Calculated properties

1. zinc-blende SiGe (F-43m): DFT-LDA average linear thermal expansion coefficient at 300 K 4.017 ppm/K, macroscopic Grüneisen parameter at 300 K 0.603, heat capacity C$_p$ at 300 K 43.04 J/(mol K), standard entropy at 298.15 K 50.86 J/(mol K)
2. amorphous silicon boron calcium oxide (Si$_{0.51}$B$_{0.27}$Ca$_{0.22}$O$_{1.645}$): r2SCAN+rVV10 (remark: a learned potential made the glass) vibrational entropy at 300 K 1.84 k_B per atom, zero-point energy (ZPE) 103 meV atom⁻¹
3. Fe5NiRh6 (Cmmm): r2SCAN meta-GGA formation energy relative to the convex hull 0.0 meV atom⁻¹, cohesive energy per atom 5.25 eV atom⁻¹, N(E$_F$) 0.54 per eV per atom, unenhanced Sommerfeld coefficient γ 15.2 mJ/(mol K²), ρ 9.95 g/cm³
4. orthorhombic Ti$_3$Ir$_2$Cu (Cmmm): r2SCAN meta-GGA formation energy relative to the convex hull 12 meV atom⁻¹, cohesive energy per atom 6.06 eV atom⁻¹, N(E$_F$) 0.47 per eV per atom, unenhanced Sommerfeld coefficient γ 6.72 mJ/(mol K²), ρ 11.2 g/cm³, formation enthalpy with spin-orbit coupling -0.696 eV atom⁻¹
5. hexagonal MoNiAs(10$\bar{1}$0) surface (P$\bar{6}$2m), slab thickness = 5.2 Å: PBEsol+DMFT coefficient of the T-linear term in the electronic heat capacity 11.139 mJ/(mol K²)
6. tetragonal Sc$_4$Ag$_3$Al (P4/mmm): r2SCAN meta-GGA formation energy relative to the convex hull 1 meV atom⁻¹, cohesive energy per atom 3.86 eV atom⁻¹, N(E$_F$) 0.66 per eV per atom, unenhanced Sommerfeld coefficient γ 12.48 mJ/(mol K²), ρ 5.56 g/cm³
7. rhombohedral Y$_3$ScNi$_8$ (R3m): r2SCAN meta-GGA formation energy relative to the convex hull 9 meV atom⁻¹, cohesive energy per atom 4.86 eV atom⁻¹, N(E$_F$) 0.45 per eV per atom, unenhanced Sommerfeld coefficient γ 12.7 mJ/(mol K²), ρ 7.38 g/cm³
8. monoclinic La$_8$MgCo$_4$ (C2/m): r2SCAN meta-GGA formation energy relative to the convex hull 105 meV atom⁻¹, cohesive energy per atom 3.97 eV atom⁻¹, N(E$_F$) 0.81 per eV per atom, unenhanced Sommerfeld coefficient γ 24.7 mJ/(mol K²), ρ 5.86 g/cm³
9. Nb2Ru6B (Fm-3m): r2SCAN meta-GGA formation energy relative to the convex hull 6 meV atom⁻¹, cohesive energy per atom 6.64 eV atom⁻¹, N(E$_F$) 0.67 per eV per atom, unenhanced Sommerfeld coefficient γ 14.13 mJ/(mol K²), ρ 10.81 g/cm³
10. orthorhombic Sc$_4$SbP$_2$ (Cmcm): r2SCAN meta-GGA formation energy relative to the convex hull 24 meV atom⁻¹, cohesive energy per atom 4.98 eV atom⁻¹, N(E$_F$) 0.61 per eV per atom, unenhanced Sommerfeld coefficient γ 10.08 mJ/(mol K²), ρ 4.03 g/cm³, formation enthalpy with spin-orbit coupling -1.346 eV atom⁻¹
11. PdF3 (P321): PBEsol+DMFT coefficient of the T-linear term in the electronic heat capacity 16.560 mJ/(mol K²)
12. monoclinic Ga$_4$P$_3$N (Cm): DFT (PBEsol) average linear thermal expansion coefficient at 300 K 5.402 ppm/K, macroscopic Grüneisen parameter at 300 K 0.769, heat capacity C$_p$ at 300 K 171.04 J/(mol K), standard entropy at 298.15 K 201.28 J/(mol K)
13. rhombohedral Co$_2$NiCu$_2$(10$\bar{1}$1) surface (R$\bar{3}$m), slab thickness = 4.3 Å: PBEsol+DMFT coefficient of the T-linear term in the electronic heat capacity 111.65 mJ/(mol K²)
14. MgCu14Ga (Amm2): r2SCAN meta-GGA formation energy relative to the convex hull 53 meV atom⁻¹, cohesive energy per atom 3.70 eV atom⁻¹, N(E$_F$) 0.32 per eV per atom, unenhanced Sommerfeld coefficient γ 12.2 mJ/(mol K²), ρ 8.51 g/cm³
15. rhombohedral Sc$_3$Se$_2$ (R$\bar{3}$m): r2SCAN meta-GGA formation energy relative to the convex hull 43 meV atom⁻¹, cohesive energy per atom 4.85 eV atom⁻¹, N(E$_F$) 0.50 per eV per atom, unenhanced Sommerfeld coefficient γ 5.90 mJ/(mol K²), ρ 4.45 g/cm³
16. tetragonal La$_6$YIn (P4/mmm): r2SCAN meta-GGA formation energy relative to the convex hull 27 meV atom⁻¹, cohesive energy per atom 3.93 eV atom⁻¹, N(E$_F$) 0.99 per eV per atom, unenhanced Sommerfeld coefficient γ 18.64 mJ/(mol K²), ρ 6.14 g/cm³
17. orthorhombic chromium orthophosphate (CrPO$_4$) (Imma): r2SCAN+U S$_{vib}$(50 K) 2.4 J/(mol K), S$_{vib}$(100 K) 13.2 J/(mol K), S$_{vib}$(200 K) 45.6 J/(mol K), S$_{vib}$(298 K) 78.0 J/(mol K), S$_{vib}$(600 K) 156.6 J/(mol K), S$_{vib}$(1000 K) 225.6 J/(mol K)
18. amorphous Sb26Ge12S49Se13: r2SCAN+rVV10 (remark: a learned potential made the glass) vibrational entropy at 300 K 4.40 k_B per atom, zero-point energy (ZPE) 33.6 meV atom⁻¹
19. Hf3TiCN3 (I4mm): PBEsol+DMFT coefficient of the T-linear term in the electronic heat capacity 6.264 mJ/(mol K²)
20. orthorhombic CaPdZn$_3$ (Cmcm): r2SCAN meta-GGA formation energy relative to the convex hull 60 meV atom⁻¹, cohesive energy per atom 2.53 eV atom⁻¹, N(E$_F$) 0.41 per eV per atom, unenhanced Sommerfeld coefficient γ 4.85 mJ/(mol K²), ρ 6.10 g/cm³
21. Sc5RhGa4 (P4/mmm), (110) surface, 4.7 Å film: PBEsol+DMFT coefficient of the T-linear term in the electronic heat capacity 25.31 mJ/(mol K²)
22. CaSbTe2F (P4/nmm): r2SCAN+rVV10 formation energy relative to the convex hull 77 meV atom⁻¹, cohesive energy per atom 3.84 eV atom⁻¹, N(E$_F$) 0.019 per eV per atom, unenhanced Sommerfeld coefficient γ 0.20 mJ/(mol K²), ρ 5.43 g/cm³, formation enthalpy with spin-orbit coupling -1.655 eV atom⁻¹
23. Mg5Au4Ge (P4/mmm): r2SCAN meta-GGA formation energy relative to the convex hull 46 meV atom⁻¹, cohesive energy per atom 3.11 eV atom⁻¹, N(E$_F$) 0.26 per eV per atom, unenhanced Sommerfeld coefficient γ 6.1 mJ/(mol K²), ρ 9.17 g/cm³, formation enthalpy with spin-orbit coupling -0.502 eV atom⁻¹
24. tetragonal NbTi$_3$ (I4/mmm): r2SCAN meta-GGA lowest zone-center optical phonon frequency (negative if imaginary) 128.0 1/cm, average linear thermal expansion coefficient at 300 K 6.160 ppm/K, macroscopic Grüneisen parameter at 300 K 0.928, heat capacity C$_p$ at 300 K 99.72 J/(mol K), standard entropy at 298.15 K 145.96 J/(mol K)
25. orthorhombic Ta$_4$Mo$_3$Rh (Pmmm): r2SCAN meta-GGA formation energy relative to the convex hull 10 meV atom⁻¹, cohesive energy per atom 7.08 eV atom⁻¹, N(E$_F$) 0.59 per eV per atom, unenhanced Sommerfeld coefficient γ 11.20 mJ/(mol K²), ρ 14.08 g/cm³, formation enthalpy with spin-orbit coupling -0.317 eV atom⁻¹
26. tetragonal ZrCo$_4$P$_2$(001) surface (P4$_2$/mnm), slab thickness = 5.2 Å: PBEsol+DMFT coefficient of the T-linear term in the electronic heat capacity 50.792 mJ/(mol K²)
27. cubic VCr (Fd$\bar{3}$m): r2SCAN meta-GGA formation energy relative to the convex hull 81 meV atom⁻¹, cohesive energy per atom 4.00 eV atom⁻¹, N(E$_F$) 1.05 per eV per atom, unenhanced Sommerfeld coefficient γ 4.94 mJ/(mol K²), ρ 6.90 g/cm³
28. monoclinic Fe$_2$Pd$_8$Pt (C2/m): r2SCAN meta-GGA formation energy relative to the convex hull 24 meV atom⁻¹, cohesive energy per atom 4.48 eV atom⁻¹, N(E$_F$) 0.61 per eV per atom, unenhanced Sommerfeld coefficient γ 15.9 mJ/(mol K²), ρ 11.98 g/cm³, formation enthalpy with spin-orbit coupling -0.131 eV atom⁻¹
29. Mn3In2Cl8 (C2/m): r2SCAN+U+rVV10 isochoric molar heat capacity at 50 K 133 J/(mol K), isochoric molar heat capacity at 100 K 233 J/(mol K), isochoric molar heat capacity at 200 K 295 J/(mol K), isochoric molar heat capacity at 298 K 311 J/(mol K), isochoric molar heat capacity at 600 K 321 J/(mol K), isochoric molar heat capacity at 1000 K 322 J/(mol K)
30. monoclinic ordered Mo$_{0.5}$W$_{0.5}$Ni$_4$ (P2/m): PBEsol+DMFT coefficient of the T-linear term in the electronic heat capacity 57.55 mJ/(mol K²)
31. Y2NbIr4Si3 (P-4m2): r2SCAN meta-GGA formation energy relative to the convex hull 7 meV atom⁻¹, cohesive energy per atom 6.78 eV atom⁻¹, N(E$_F$) 0.57 per eV per atom, unenhanced Sommerfeld coefficient γ 13.4 mJ/(mol K²), ρ 10.78 g/cm³, formation enthalpy with spin-orbit coupling -1.059 eV atom⁻¹
32. hexagonal Ti$_4$Al$_3$ (P6/mmm): PBEsol+DMFT coefficient of the T-linear term in the electronic heat capacity 10.822 mJ/(mol K²)